DFT results

Formula, System, Method, Remark, ΔSBH for electrons (doped − undoped) [eV]
interfacial Pt_Ti in TiN(001)/Si(001), 2D concentration of 1.35×10¹⁴ atoms per cm², DFT (r2SCAN), an idealized interface; this method failed its lab check, 0.14